Calculated properties

When CCl3F3Si [C2/m] is calculated with BEEF-vdW (remark: doubtful), the electron effective mass is 2.11 mₑ.
When orthorhombic YCoB2 [Pnma] is calculated with r²SCAN, the electron effective mass is 2.50 mₑ.
When orthorhombic KAg2F3 [Cmc21] is calculated with r²SCAN, the electron effective mass is 0.57 mₑ.
We ran r2SCAN+U on monoclinic Rb3Ba2UO6 [C2/m] and found that its electron effective mass is 2.80 mₑ.